Calculated properties

Crystal, Symmetry, Functional, Result
TiAt₂O₇, "Cmcm, orthorhombic", r2SCAN meta-GGA, nearest neighbours (Ti–O) 1.90 Å; nearest neighbours (At–O) 1.97 Å
Ca₆MgGa, "I4/mmm, tetragonal", r2SCAN meta-GGA, nearest neighbours (Ca–Ga) 3.28 Å; nearest neighbours (Ca–Mg) 3.28 Å; nearest neighbours (Ca–Ca) 3.73 Å
Ba₈AuN₂, "C2/m, monoclinic", r2SCAN+rVV10, nearest neighbours (Ba–N) 2.46 Å; nearest neighbours (Ba–Au) 3.23 Å
Mg₃NiPt₁₂, "P4/mmm, tetragonal", r2SCAN meta-GGA, nearest neighbours (Ni–Pt) 2.72 Å; nearest neighbours (Pt–Pt) 2.72 Å; nearest neighbours (Mg–Pt) 2.76 Å
AgScNpSe₄, "Imma, orthorhombic", r2SCAN+rVV10, nearest neighbours (Ag–Se) 2.61 Å; nearest neighbours (Sc–Se) 2.71 Å; nearest neighbours (Np–Se) 2.81 Å
CuTcO₄Br, "C2/m, monoclinic", r2SCAN+U, nearest neighbours (Tc–O) 1.68 Å; nearest neighbours (Cu–O) 1.93 Å; nearest neighbours (Cu–Br) 2.45 Å
FrUSbO₆, "Imma, orthorhombic", r2SCAN meta-GGA, nearest neighbours (Sb–O) 1.96 Å; nearest neighbours (U–O) 2.05 Å; nearest neighbours (Fr–O) 3.26 Å
MgZrNiCu, "F-43m, cubic", r2SCAN meta-GGA, nearest neighbours (Mg–Ni) 2.72 Å; nearest neighbours (Zr–Cu) 2.72 Å
RbHf₂Br₉, "P2/c, monoclinic", r2SCAN+rVV10, nearest neighbours (Hf–Br) 2.49 Å; nearest neighbours (Rb–Br) 3.65 Å
Au2AgSb, Pmc21, r2SCAN meta-GGA, nearest neighbours (Au–Sb) 2.78 Å; nearest neighbours (Au–Au) 2.79 Å; nearest neighbours (Ag–Ag) 2.91 Å
KAsBr₄, "C2/c, monoclinic", r2SCAN+rVV10, nearest neighbours (As–Br) 2.43 Å; nearest neighbours (K–Br) 3.21 Å
Be₂Si₂As₃P, "C2, monoclinic", r2SCAN meta-GGA, nearest neighbours (Be–P) 2.18 Å; nearest neighbours (Be–As) 2.25 Å; nearest neighbours (Si–P) 2.27 Å